YZnIn (P6_3mc, No. 186) / r²SCAN / Y-4d N(EF) per eV per Y atom 0.26 / Zn-3d N(EF) per eV per Zn atom 0.005 / In-5s N(EF) per eV per In atom 0.003 / In-5p N(EF) per eV per In atom 0.095
VRuIrGa (F-43m, No. 216) / r²SCAN / V-3d N(EF) per eV per V atom 2.00 / Ru-4d N(EF) per eV per Ru atom 0.29 / Ir-5d N(EF) per eV per Ir atom 0.31 / Ga-4s N(EF) per eV per Ga atom 0.044 / Ga-4p N(EF) per eV per Ga atom 0.028